First-principles data

At the r²SCAN level, orthorhombic ZnPt6Pd5 (#71) shows a bulk modulus B of 223 GPa.

At the r²SCAN level, Hg-1223 (Hg-1223) shows a bulk modulus B of 97 GPa. In experiments on Ba2Ca2Cu3HgO8 (Hg-1223, P4/mmm), the bulk modulus is 92.6 GPa (optimally doped).

At the PBEsol level, tetragonal Pt4FePd3 (#123) (on the lattice of Mn3FePt4) shows a bulk modulus B of 265 GPa.

According to PET-OMat-S (machine-learned potential), tetragonal AlCo8 (#139) has a bulk modulus B of 165 GPa.

According to r2SCAN+rVV10, monoclinic C4H8B8N2 (#15) has a bulk modulus B of 10 GPa.

At the r²SCAN level, hexagonal Ru3Sc3AsP2 (#189) shows a bulk modulus B of 182 GPa.

According to r²SCAN, tetragonal WTaSi4 (#123) has a bulk modulus B of 213 GPa.

At the r2SCAN+U level, trigonal NiMg2O3 (#164) shows a bulk modulus B of 181 GPa.